## tetragonal lead tin oxide (PbSnO<sub>3</sub>) [P4mm, #99]
optB86b-vdW results
cell volume V: 69.70 Å³
number of formula units Z: 1

## tetragonal lead barium zirconium oxide (PbBaZr<sub>2</sub>O<sub>6</sub>) [P4/mmm, #123]
DFT-PBEsol results
cell volume V (Z = 1): 144.3 Å³

## FeAu2In [Pmmm]
DFT-HSE06 results
cell volume V (Z = 1): 70.12 Å³
volume per atom: 17.53 Å³

## defect chalcopyrite CdGa<sub>2</sub>S<sub>4</sub> [I-4, #82]
DFT-PBEsol results
cell volume V (Z = 2): 312.9 Å³

## monoclinic In<sub>2</sub>AlGaSe<sub>2</sub>Te<sub>2</sub> [Pm, #6]
r2SCAN+D4 results
cell volume V: 242.9 Å³
number of formula units Z: 1

## cubic Hf<sub>4</sub>C<sub>3</sub>N [Pm-3m, #221]
DFT-PBE results
cell volume V: 99.31 Å³
number of formula units Z: 1

## tetragonal K<sub>2</sub>CdGeSe<sub>4</sub> [I-4, #82]
DFT (LDA) results
cell volume V: 450.6 Å³
number of formula units Z: 2

## hexagonal magnesium vanadium aluminum carbide (MgV<sub>4</sub>AlC<sub>2</sub>) [P-6m2, #187]
DFT-r2SCAN results
cell volume V (Z = 1): 100.0 Å³

## orthorhombic lithium nickel silicide (LiNiSi<sub>2</sub>) [Cmcm, #63]
DFT-PBE results
cell volume V: 228.3 Å³
number of formula units Z: 4

## PdTeBrCl [P-1]
rev-vdW-DF2 results
cell volume V: 200.6 Å³
number of atoms in the cell: 8

## rhombohedral Pt-Cu-Ag compound Pt<sub>2</sub>Cu<sub>3</sub>Ag<sub>2</sub> [R3m, #160]
PET-OMAD-S (machine-learned potential) results
cell volume V (hexagonal axes, 21 atoms): 294.6 Å³

## trigonal copper telluride (Cu<sub>2</sub>Te) [P-3m1, #164]
DFT-HSE06 results
cell volume V (6 atoms): 126.8 Å³

## orthorhombic scandium arsenide (Sc<sub>3</sub>As<sub>2</sub>) [Pnma, #62]
MACE-MPA-0 (machine-learned potential) results
cell volume V (20 atoms): 407.4 Å³
volume per atom: 20.37 Å³

## rhombohedral Ba<sub>5</sub>In<sub>2</sub>Ga<sub>2</sub>Sn<sub>4</sub>Br<sub>2</sub> [R-3m, #166]
r2SCAN+rVV10 results
cell volume V (hexagonal axes): 1518 Å³
number of atoms in the cell: 45

## TeO2 [Pbcn]
DFT-r2SCAN results
cell volume V: 191.5 Å³
number of formula units Z: 4

## InTe2 [Cmcm]
r2SCAN+D3(BJ) results
remark: doubtful: it relaxed to a cell whose proportions differ from the given one's by over 8%
cell volume V (Z = 4): 368.6 Å³

## triclinic LiCuZnSnS<sub>2</sub>Se<sub>2</sub> [P1, #1]
DFT-PBEsol results
cell volume V: 172.4 Å³
number of atoms in the cell: 8
volume per atom: 21.56 Å³

## orthorhombic Pt-Pd-In compound Pt<sub>3</sub>Pd<sub>2</sub>In [Fddd, #70]
DFT-r2SCAN results
cell volume V (48 atoms): 758.6 Å³

## orthorhombic Fe-Pt-Ni compound Fe<sub>2</sub>Pt<sub>3</sub>Ni<sub>3</sub> [Pmmm, #47]
DFT-PBEsol results
cell volume V (Z = 1): 100.8 Å³

## Pt2CuLi [Pmmm]
HISS+SOC results
cell volume V (Z = 1): 54.13 Å³
volume per atom: 13.53 Å³

## rhombohedral B<sub>2</sub>NP [R3m, #160]
DFT-PBE results
cell volume V (hexagonal axes, 12 atoms): 106.4 Å³

## tetragonal YRu<sub>2</sub>GeSi [I4mm, #107]
DFT-PBEsol results
cell volume V (Z = 2): 167.6 Å³

## orthorhombic barium tungsten oxide (Ba<sub>2</sub>WO<sub>5</sub>) [Pnma, #62]
DFT-PBEsol results
cell volume V (Z = 4): 479.2 Å³

## tetragonal potassium chloride (KCl<sub>2</sub>) [I4/mmm, #139]
r2SCAN+rVV10 results
cell volume V (12 atoms): 365.5 Å³
volume per atom: 30.46 Å³

## orthorhombic vanadium carbide (V<sub>3</sub>C<sub>2</sub>) [Immm, #71]
DFT-r2SCAN results
cell volume V (Z = 2): 103.9 Å³

## cubic zinc cadmium telluride (ZnCd<sub>3</sub>Te<sub>4</sub>) [P-43m, #215]
PBEsol+D3(BJ) results
cell volume V: 248.5 Å³
number of formula units Z: 1

## monoclinic Nb-Co-Ir compound Nb<sub>4</sub>Co<sub>5</sub>Ir<sub>3</sub> [P2/m, #10]
DFT-PBEsol results
cell volume V: 162.7 Å³
number of formula units Z: 1

## orthorhombic barium aluminum germanide (Ba<sub>2</sub>AlGe<sub>2</sub>) [Ibam, #72]
DFT-r2SCAN results
cell volume V: 643.4 Å³
number of formula units Z: 4

## hexagonal strontium iodide (Sr<sub>3</sub>I<sub>4</sub>) [P6<sub>3</sub>/mmc, #194]
r2SCAN+rVV10 results
cell volume V (Z = 2): 615.7 Å³

## La2GaAlO6 [P4/mmm]
PET-MAD-S 1.6 (machine-learned potential) results
cell volume V: 112.2 Å³
number of formula units Z: 1
volume per atom: 11.22 Å³

## cubic Pd-Al-Sn compound Pd<sub>2</sub>AlSn<sub>3</sub> [Pn-3m, #224]
DFT-PBEsol results
cell volume V: 251.2 Å³
number of atoms in the cell: 12

## trigonal tin silicide (SnSi<sub>5</sub>) [P-3m1, #164]
DFT (LDA) results
cell volume V (Z = 2): 258.1 Å³
volume per atom: 21.51 Å³